rhombohedral HfTeH$_{2}$ (space group R-3m, rhombohedral) was studied in rVV10 (remark: without LO-TO splitting), where its ω$_{max}$(Γ) equals 1234 cm^-1.
monoclinic Zr$_{3}$Ca$_{2}$O$_{8}$ (space group C2/m, monoclinic) was studied in r2SCAN (remark: without LO-TO splitting), where its ω$_{max}$(Γ) equals 644 cm^-1.
orthorhombic VCaO$_{3}$ was studied in PBEsol+U (remark: without LO-TO splitting), where its ω$_{max}$(Γ) equals 762 cm^-1.
Sn2S3 (space group C2/m) was studied in LDA (remark: without LO-TO splitting), where its ω$_{max}$(Γ) equals 293 cm^-1.